Computed values

intermetallic Ba<sub>2</sub>PdAl<sub>7</sub> (P4mm, no. 99) / r²SCAN, for the best-conducting or the mean polarisation (remark: above a zero of ε1 at 1.13 eV that is too damped to count) / lowest plasmon energy (best-conducting or mean polarization) 11.80 eV
intermetallic ThZnGa (Immm, no. 71) / r²SCAN+rVV10, for the best-conducting or the mean polarisation / lowest plasmon energy (best-conducting or mean polarization) 14.02 eV
intermetallic SrCa<sub>3</sub>Pt (Pm-3m, no. 221) / r²SCAN, for the best-conducting or the mean polarisation / lowest plasmon energy (best-conducting or mean polarization) 4.63 eV
Ca4NiAu (Pmc21) / r²SCAN, for the best-conducting or the mean polarisation / lowest plasmon energy (best-conducting or mean polarization) 4.52 eV
cesium molybdenum sulfide CsMo<sub>3</sub>S<sub>3</sub> (P6<sub>3</sub>/m, no. 176), wavelength: 633, thickness: 10 / PBE, for the best-conducting or the mean polarisation / lowest plasmon energy (best-conducting or mean polarization) 0.76 eV / photon energy at which the interband ε<sub>2</sub> reaches 1 for the best-conducting or the mean polarization 1.90 eV
ZrBCl (P-3m1, no. 164) / r²SCAN, for the best-conducting or the mean polarisation / lowest plasmon energy (best-conducting or mean polarization) 21.93 eV
intermetallic BaSn<sub>3</sub> (P6<sub>3</sub>/mmc, no. 194) / r²SCAN, for the best-conducting or the mean polarisation / lowest plasmon energy (best-conducting or mean polarization) 11.26 eV
intermetallic SrMgPd (P4/nmm, no. 129) / r²SCAN, for the best-conducting or the mean polarisation / lowest plasmon energy (best-conducting or mean polarization) 6.65 eV
lithium antimonide Li<sub>5</sub>Sb<sub>4</sub> (I4/mmm, no. 139) / r²SCAN+rVV10, for the best-conducting or the mean polarisation / lowest plasmon energy (best-conducting or mean polarization) 15.00 eV
intermetallic BaIn<sub>6</sub> (Cmmm, no. 65), wavelength: 633, thickness: 10 / PBEsol, for the best-conducting or the mean polarisation / lowest plasmon energy (best-conducting or mean polarization) 10.19 eV
platinum indium telluride PtInTe (F-43m, no. 216), wavelength: 633, thickness: 10 / PBEsol, for the best-conducting or the mean polarisation / lowest plasmon energy (best-conducting or mean polarization) 1.00 eV
intermetallic Li<sub>2</sub>ZnAl (F-43m, no. 216) / r²SCAN, for the best-conducting or the mean polarisation / lowest plasmon energy (best-conducting or mean polarization) 2.07 eV
AgSb6PTe2 (R-3m) / r²SCAN, for the best-conducting or the mean polarisation / lowest plasmon energy (best-conducting or mean polarization) 16.75 eV
YSe<sub>2</sub> (yttrium diselenide) (P4/nmm, no. 129) / r²SCAN+rVV10, for the best-conducting or the mean polarisation / lowest plasmon energy (best-conducting or mean polarization) 18.04 eV
indium niobium molybdenum sulfide In<sub>4</sub>NbMoS<sub>4</sub> (Pm, no. 6), wavelength: 633, thickness: 10 / r²SCAN, for the best-conducting or the mean polarisation / lowest plasmon energy (best-conducting or mean polarization) 9.14 eV
yttrium nickel germanide YNi<sub>2</sub>Ge<sub>2</sub> (I4/mmm, no. 139) / r²SCAN, for the best-conducting or the mean polarisation (remark: above a zero of ε1 at 1.94 eV that is too damped to count) / lowest plasmon energy (best-conducting or mean polarization) 17.04 eV
Sn<sub>2</sub>SbTe<sub>2</sub> (I4/mmm, no. 139) / r²SCAN, for the best-conducting or the mean polarisation / lowest plasmon energy (best-conducting or mean polarization) 15.08 eV
palladium thallium boride Pd<sub>6</sub>Tl<sub>2</sub>B (Fm-3m, no. 225), wavelength: 633, thickness: 10 / PBEsol, for the best-conducting or the mean polarisation / lowest plasmon energy (best-conducting or mean polarization) 20.05 eV
CaC2-type lutetium dicarbide / r²SCAN, for the best-conducting or the mean polarisation / lowest plasmon energy (best-conducting or mean polarization) 3.10 eV
nickel gallium germanide NiGaGe (F-43m, no. 216), wavelength: 300, thickness: 10 / PBEsol, for the best-conducting or the mean polarisation (remark: above a zero of ε1 at 1.71 eV that is too damped to count) / lowest plasmon energy (best-conducting or mean polarization) 16.39 eV
intermetallic Li<sub>15</sub>Cu<sub>8</sub>Al<sub>6</sub> (R-3m, no. 166) / r²SCAN, for the best-conducting or the mean polarisation / lowest plasmon energy (best-conducting or mean polarization) 3.05 eV
yttrium ruthenium germanide Y<sub>2</sub>Ru<sub>2</sub>Ge (Immm, no. 71) / r²SCAN, for the best-conducting or the mean polarisation (remark: above a zero of ε1 at 1.92 eV that is too damped to count) / lowest plasmon energy (best-conducting or mean polarization) 13.31 eV
Au<sub>2</sub>Sb<sub>4</sub>Te<sub>3</sub> (P-3m1, no. 164) / r²SCAN, for the best-conducting or the mean polarisation (remark: above a zero of ε1 at 0.43 eV that is too damped to count) / lowest plasmon energy (best-conducting or mean polarization) 16.48 eV
ZrSCl (Pmmn), wavelength: 633, thickness: 10 / PBEsol, for the best-conducting or the mean polarisation / lowest plasmon energy (best-conducting or mean polarization) 2.20 eV
intermetallic CsRb<sub>3</sub>Hg<sub>3</sub> (P6<sub>3</sub>/m, no. 176) / r²SCAN, for the best-conducting or the mean polarisation / lowest plasmon energy (best-conducting or mean polarization) 2.77 eV
intermetallic CaPdPb (P-62m, no. 189) / r²SCAN, for the best-conducting or the mean polarisation (remark: above a zero of ε1 at 0.90 eV that is too damped to count) / lowest plasmon energy (best-conducting or mean polarization) 10.29 eV
zirconium indium nitride Zr<sub>3</sub>InN (Cmcm, no. 63), wavelength: 633, thickness: 10 / PBEsol, for the best-conducting or the mean polarisation (remark: above a zero of ε1 at 1.33 eV that is too damped to count) / lowest plasmon energy (best-conducting or mean polarization) 15.15 eV
SbTe (Fm-3m, no. 225) / r²SCAN+rVV10, for the best-conducting or the mean polarisation / lowest plasmon energy (best-conducting or mean polarization) 5.45 eV
intermetallic LiCa<sub>2</sub>Al<sub>3</sub> (R-3m, no. 166) / r²SCAN, for the best-conducting or the mean polarisation / lowest plasmon energy (best-conducting or mean polarization) 12.27 eV
ScZnGeP (P4/nmm, no. 129), wavelength: 1550, thickness: 10 / PBEsol, for the best-conducting or the mean polarisation / lowest plasmon energy (best-conducting or mean polarization) 17.03 eV
Y<sub>3</sub>ScS<sub>2</sub>Cl<sub>4</sub> (P3m1, no. 156) / r²SCAN+rVV10, for the best-conducting or the mean polarisation / lowest plasmon energy (best-conducting or mean polarization) 3.21 eV
CaPt2Si2 (I4/mmm) / r²SCAN, for the best-conducting or the mean polarisation / lowest plasmon energy (best-conducting or mean polarization) 16.71 eV